First-principles data

Compound, Space group, Case, Functional, Remark, Result
Ti6FeSn2, P-62m, -, r2SCAN meta-GGA, -, formation energy from the elements -0.28 eV/atom
Rh2FeGa, Fm-3m, -, r2SCAN + spin-orbit coupling, -, spin magnetisation 0.97 T
K3BiF8, C2/c, -, r2SCAN meta-GGA, -, energy above the ground-state hull 0.0 meV per atom; cohesive energy 3.62 eV/atom; theoretical density 3.98 g cm⁻³; E_form (SOC) -2.588 eV/atom
La6UO12, R-3, -, HSE06 hybrid DFT, -, calculated band gap 3.72 eV
AcBiSc14Te14, Cmcm, -, r2SCAN+rVV10, -, total magnetic moment per atom 0.00 μ_B/atom
MgB4, Pnma, -, DD-r2SCANH, -, difference between the lowest direct and fundamental band gaps (E_dir − Eg) in DD-r2SCANH 0.44 eV
AgCuSn2Te4, Fmm2, -, r2SCAN+rVV10, -, Vzz at the Sn nucleus 3.49 ×10²¹ V/m²; Sn quadrupolar asymmetry parameter ηQ 0.63
TiW (110) [bcc (110)]/Ca3PN (110), -, -, r2SCAN+rVV10, -, shortest nearest-neighbour distance across the interface 1.91 Å; interfacial dipole 3.67 eV
(101)-oriented LaCuOTe surface, P4/nmm, -, r2SCAN+rVV10, -, surface formation energy 0.84 J/m^2
Bi2HfS5, Cmcm, -, r2SCAN+rVV10, -, Vzz at the Bi nucleus -20.1 ×10²¹ V/m²; Bi quadrupolar asymmetry parameter ηQ 0.83; magnitude of the Bi quadrupole coupling constant 206 MHz; maximum bismuth nuclear quadrupole resonance (NQR) frequency 32.3 MHz; Vzz at the Hf nucleus 17.4 ×10²¹ V/m²; Hf quadrupolar asymmetry parameter ηQ 0.65
Cu3Ti-type Cu3Sn, -, "Cu_Sn + Sn_Cu antisite pair, charge: 0", r2SCAN meta-GGA, -, total energy change on exchanging the positions of two nearby atoms 1.11 eV
Hf2S, P6_3/mmc, +2.4% biaxial strain in the (10-10) plane, HSE06 hybrid DFT, without LO-TO splitting, highest optical phonon frequency at Γ 301 1/cm